Computed values

When KAgO2 (#14) is calculated with PBEsol, the unit-cell volume is 120.3 Å³ and the number of atoms in the cell is 8.
When IrPtNiAl3 (#99) is calculated with PBEsol, the unit-cell volume (6 atoms) is 78.99 Å³.